At the r²SCAN level, InAu6Ba12 (Im-3, #204) shows a formation enthalpy of -0.56 eV per atom.
According to PBEsol, SrBiBS4 (C2/m) (+2.4% biaxial strain in the (100) plane) has an E_strain of 6.176 meV/atom and an avg. in-plane stress (+ = tension) of 1.705 GPa.
According to r²SCAN, CuNi4Mn (P21/m, #11) has a Cu quadrupolar coupling magnitude of 5.95 MHz and a highest pure quadrupole resonance frequency of copper of 3.42 MHz.
According to r²SCAN+rVV10, MgTlRbCl4 (P21/m, #11) has a nearest-neighbour Mg–Cl distance of 2.30 angstrom, a nearest-neighbour Tl–Cl distance of 3.17 angstrom and a nearest-neighbour Rb–Cl distance of 3.23 angstrom.
According to r²SCAN, SmPd3S4 (Pm-3n) has a volume per atom of 18.9 A^3/atom.
According to r²SCAN+rVV10 shifted to the HSE06 gap, PuNp2K3Te6 (C2/m, #12) has a calculated absorption onset relative to the band gap of 0.39 eV, a direct-transition absorption onset at α = 10 × 10⁴ cm⁻¹ of 1.89 eV, an absorption coefficient at 589 nm from direct transitions of 21 per μm and an ideal solar cell efficiency for a 0.5 μm thick absorber with direct absorption only of 19.2 %.
According to r²SCAN, AlMn8V3 (P3m1, #156) has a mean Bader basin volume V_Bader of V of 12.0 Å³, a mean Bader basin volume V_Bader of Mn of 13.9 Å³ and a mean Bader basin volume V_Bader of Al of 11.2 Å³.
At the r²SCAN level, the Bi3TeSe3(010) surface (P21/m, #11) (slab thickness = 8.1 Å) shows a calculated direct gap E_g,dir of 0.856 eV.
According to PET-MAD-S 1.6+D3(BJ) (machine-learned potential), Rb2Na2Au2SbP (Pm) has a formation enthalpy of -0.55 eV per atom.
According to r²SCAN, NbTaTi4O13 (P2/m, #10) has a calculated density of 4.63 g/cm³, an E_hull (compound itself excluded from the hull) of 20 meV/atom and a cohesive energy of 6.87 eV per atom.
At the r²SCAN level, ordered IrSn0.5Ge0.5 (Pmmn, #59) shows a ħω_p of 5.49 eV, a Fermi-surface rms average of v_F of 8.31 ×10⁵ m/s, an interconnect figure of merit ρλ of 14.5 ×10⁻¹⁶ Ω m², a minimum unscreened plasma frequency of 4.41 eV, a maximum plasma frequency of 6.18 eV and a ρ × λ (best axis) of 11.7 ×10⁻¹⁶ Ω m².
According to r²SCAN+rVV10 with HSE06 band edges, B3 BeTe(110) grown on tetragonal MgSiAs2(110) (remark: this method missed its lab check) has a valence band lineup (film measured from the substrate) of 0.21 eV and a conduction band lineup (film measured from the substrate) of 0.83 eV.
According to derived from a search for surface states (r²SCAN), AlCdCuTe3 (C2221, #20) (remark: may differ on a face or cut of like energy) has a surface band gap as a percentage of the bulk gap at the semi-local level of 100 %.
According to r²SCAN, ZnSrOTe (Pnma, #62) has an electric field gradient (EFG) V_zz at tellurium nuclei of -16.8 ×10²¹ V/m² and a Te quadrupolar asymmetry parameter η_Q of 0.28.
At the r²SCAN+rVV10 shifted to the HSE06 gap level, AuRbTe2 (P4/mbm, #127) shows a calculated absorption onset relative to the band gap of 0.51 eV, a direct-transition absorption onset at α = 10 × 10⁴ cm⁻¹ of 1.90 eV and an ideal solar cell efficiency for a 0.5 μm thick absorber with direct absorption only of 18.3 %.
At the r²SCAN with spin–orbit coupling level, electrons in sodium metasilicate (Na2SiO3) (Cmc21, #36) shows a S (900 K, doping 1e+18 cm⁻³) of -542 uV/K, a S (900 K, doping 1e+19 cm⁻³) of -345 uV/K and a S (900 K, doping 1e+20 cm⁻³) of -162 uV/K.
At the r²SCAN+rVV10 level, Nb2SiO7 (P4/mbm, #127) shows a volume per atom of 12.2 A^3/atom.
At the r²SCAN with HSE06 band edges level, a vacant Sr site in PtMgSr3O6 (R-3c, #167) (at the defect's most favorable μ limit) (remark: further charges may be stable) shows a defect formation energy at the valence band maximum (q = -1) of 3.73 eV and a defect formation energy at the valence band maximum (q = -2) of 4.89 eV.
At the mBEEF level, a neutral vacant Si site (site 2 of 5) in SnSi5C4Ge2 (Pm, #6) (supercell size: 24 atoms) (remark: doubtful) shows a DOS near E_F (about ±0.4 eV) of 0.121 states/eV per atom.
According to HSE06, Zr6C2N (P-31m, #162) has a lowest Γ-point phonon frequency excluding acoustic modes (imaginary reported as negative) of 149.9 cm-1.
At the mBEEF level, Mn2N (P-31m) (spins up-up-down) shows a highest spin moment of any atom of 2.848 μ_B. In experiments on Mn2N (ξ-Fe2N type, Pbcn), the ordered moment is 1.4 μB (for Mn, 230 K, neutron diffraction).
At the GW (G₀W₀@r²SCAN) level, titanyl sulfate (TiO(SO4)) (Pnma, #62) shows a calculated smallest direct gap of 4.40 eV, a QP weight at the VBM of 0.73 and a quasiparticle weight at the conduction band minimum of 0.73.
At the HSE06 level, Si on Hf's site next to Si on Hf's site in HfSiO4 (I41/amd) (remark: Si_Hf–Si_Hf(+4) may not be converged; shallow levels aren't counted) shows a highest stable charge state of 4 e.
At the r²SCAN level, GaCsTe2 (I-42d, #122) shows a compression modulus of 20 GPa.
At the r²SCAN level, SnCdCs2F6 (P4/mmm, #123) shows a mean Bader basin volume V_Bader of Cs of 33.9 Å³, a mean Bader basin volume V_Bader of Cd of 14.4 Å³, a mean Bader basin volume V_Bader of Sn of 18.2 Å³ and a mean Bader basin volume V_Bader of F of 15.9 Å³.
At the r²SCAN level, PtRh5Ni2 (I4/mmm, #139) shows a d(log moment)/d(log volume) of 1.32 and a hydrostatic bulk modulus of 252 GPa.
According to r²SCAN with spin–orbit coupling, Ti3Pd4Sb4 (I-42m) has a band gap E_g including spin-orbit coupling (r2SCAN) of 0.72 eV.
According to r²SCAN+rVV10, cubic Ir(110)/cubic BAs(110) has a shortest interatomic distance across the interface of 2.03 angstrom and an interface dipole potential step ΔV of 0.00 eV.
At the r²SCAN+rVV10 level, InYBa2Te5 (Cmc21, #36) shows a m_h* along b of 0.44 m₀, a m_h* along a of 1.5 m₀ and a hole eff. mass (c direction) of 1.8 m₀.
According to r²SCAN, the Zn2Rh3Mo(110) surface (P4/mmm, #123) (slab thickness = 6.0 Å) has a ⟨d_NN⟩ of 2.577 angstrom, a slab thickness between the outermost nuclei of 4.293 angstrom and a minimum nearest-neighbour distance of 2.550 angstrom.
According to r²SCAN+rVV10, C10H14Cl2MnN2O2 (P-1, #2) has a total magnetic moment per atom of 0.00 μB per atom.
At the r²SCAN+U level, V3GaZn2O8 (R-3, #148) shows a total magnetic moment per atom of 0.00 μB per atom.